DFT results

| Compound | Space group | System | Method | Remark | Result | experiment |
|---|---|---|---|---|---|---|
| orthorhombic bismuth tungstate (Bi$_{2}$WO$_{6}$) | Cmc2$_{1}$, #36 | - | r²SCAN | - | P$_{s}$ 78.8 μC/cm²; ferroelectric switching barrier (upper bound) 30.3 meV atom⁻¹; polar double-well depth (upper bound) 30.3 meV atom⁻¹; ideal polarisation reversal field (upper limit) 7.0 MV/cm; energy of the nonpolar reference structure relative to the polar phase 30.3 meV atom⁻¹ | Bi2WO6 (Pca21): spontaneous polarisation 42 μC/cm² |
| Sr2MgUO6 | P21/c | Sr vacancy | r2SCAN with HSE06 band edges | - | (+1/-1) thermodynamic transition level above the valence band edge 1.07 eV; (+1/-1) thermodynamic transition level below the conduction band edge 2.96 eV; (-1/-2) thermodynamic transition level above the valence band edge 1.07 eV; (-1/-2) thermodynamic transition level below the conduction band edge 2.96 eV | - |
| rhombohedral hexalithium uranate (Li$_{6}$UO$_{6}$) | R-3m, #166 | uniaxial ε_[1-100] = +3%, ε$_{⊥}$ = 0 | DD-RSH-CAM | - | calculated min. direct gap 6.537 eV | - |
| Co(BF4)2 | C2/c | - | r2SCAN+U+rVV10 | - | magnetization 0.28 T | - |
| tetragonal Ca2 Co1 Ga4 Ir3 | P-4m2, #115 | - | r²SCAN | - | bandgap calculated with spin–orbit coupling (SOC) 0.00 eV | - |
| C15H16N4O4 | C2221 | - | r2SCAN+rVV10 | - | energy spacing of the two uppermost valence bands 0.00 eV | - |
| tetragonal Bi3 La4 N2 Sr2 | I4/mmm, #139 | - | r2SCAN+rVV10 | - | mean atomic volume 30.4 Å³ per atom | - |
| Cu2CoSe4 | Imma | - | r²SCAN | - | Cu–Se nearest-neighbor distance 2.35 angstrom; Co–Se nearest-neighbor distance 2.37 angstrom | - |
| monoclinic Cu1 Pt5 Y4 | C2/m, #12 | - | r²SCAN | - | interband ε$_{2}$ at 0.5 eV 94; interband ε$_{2}$ at 0.75 eV 57; interband ε$_{2}$ at 1 eV 34; interband ε$_{2}$ at 1.25 eV 25; interband ε$_{2}$ at 1.5 eV 19; interband ε$_{2}$ at 2 eV 15 | - |
| Tl2Mn2CrS6 | C2/m | - | r²SCAN | - | magnetization M 0.91 Bohr magnetons per atom | - |
| Sn5S2Se3 | I4/mmm | on the lattice of Pb5S2Se3 | GGA-PBEsol | - | lowest Γ-point phonon frequency excluding acoustic modes (imaginary reported as negative) -86.96 cm⁻¹ | - |
| PbSb2O6-type calcium metaantimonate | P-31m, #162 | - | Meep, on r2SCAN+rVV10 with the gap of HSE06 | - | 193 nm extinction ratio as a wire-grid polarizer 8.6 dB; wire grid polarizer transmission (193 nm) 59 % | - |
| triclinic B1 La3 O3 S3 | P-1, #2 | hole carriers | r2SCAN + SOC | - | S (900 K, doping 1e+18 cm⁻³) 696 μV/K; S (900 K, doping 1e+19 cm⁻³) 498 μV/K; S (900 K, doping 1e+20 cm⁻³) 303 μV/K; S (900 K, doping 1e+21 cm⁻³) 132 μV/K | - |
| monoclinic Rh1 S6 Ta2 | C2/m, #12 | - | r2SCAN+rVV10 | - | 46 component of the elastic stiffness tensor in Voigt notation -1.1 GPa | - |
| orthorhombic Pd5 Pt1 Ti6 | Immm, #71 | - | r²SCAN | - | modulus of elasticity in shear 67.9 GPa; elastic modulus 180 GPa; Poisson's ratio 0.33; ρ 9.10 g/cm^3; inverse volume compressibility 171 GPa; universal anisotropy 1.0 | - |
| monoclinic Cr1 Lu1 O6 Sr2 | C2/m, #12 | - | r2SCAN+U | - | Cr local moment 0.96 μB | - |
| melt-quenched amorphous Si$_{25.8}$La$_{9.1}$O$_{65.2}$ | - | - | r²SCAN | a learned potential made the glass | formation energy -3.131 eV atom⁻¹ | - |
| cubic Co4 Nb1 Zn1 | F-43m, #216 | - | r2SCAN + SOC | - | Nb orbital magnetic moment (spin quantization axis along a) -0.015 μB; Co orbital magnetic moment (spin quantization axis along a) 0.071 μB | - |
| trigonal Au1 La1 Mg1 P2 | P3m1, #156 | hole carriers | r2SCAN + SOC | The undoped crystal's own electrons and holes change the coefficient by 10 μV/K or more up to 10¹⁸ per cm³ at 600 K and up to 10¹⁹ at 900 K, and the second set's often at heavier doping and lower temperature too. Those values hang on the gap, and on giving electrons and holes the same relaxation time. r2SCAN usually makes a gap too narrow. HSE06 gives these bands a gap of 0.81 eV | maximum PF/τ at room temperature 5.8 ×10¹⁰ W/(m K² s); maximum PF/τ at 600 K 17 ×10¹⁰ W/(m K² s); maximum PF/τ at 900 K 30 ×10¹⁰ W/(m K² s) | - |
| C15 LaPt$_{2}$ | - | - | r²SCAN | - | modulus of elasticity in shear 65 GPa; elastic modulus 170 GPa | - |
| tetragonal lithium cyanamide (Li$_{2}$CN$_{2}$) | I4/mmm, #139 | - | HSE06 | - | calculated direct gap E$_{g}$^dir 4.89 eV | - |
| hexagonal Pt2 Zn3 Zr1 | P6/mmm, #191 | - | r²SCAN | - | 11 component of the elastic stiffness tensor in Voigt notation 259 GPa; 12 component of the elastic stiffness tensor in Voigt notation 126 GPa; 13 component of the elastic stiffness tensor in Voigt notation 105 GPa; 33 component of the elastic stiffness tensor in Voigt notation 307 GPa; 44 component of the elastic stiffness tensor in Voigt notation 53.9 GPa | - |
| monoclinic Ag4 Cd1 S7 Si2 | Cc, #9 | Sm-on-Cd substitution | r2SCAN with HSE06 band edges | 4f levels left out | (+1/-1) thermodynamic transition level above the valence band edge 2.10 eV; (+1/-1) thermodynamic transition level below the conduction band edge 0.28 eV | - |
| cubic Ba2 In1 O6 Sb1 | Fm-3m, #225 | electrons as charge carriers | r2SCAN + SOC | - | S (900 K, doping 1e+18 cm⁻³) -440 μV/K; S (900 K, doping 1e+19 cm⁻³) -247 μV/K; S (900 K, doping 1e+20 cm⁻³) -91 μV/K | - |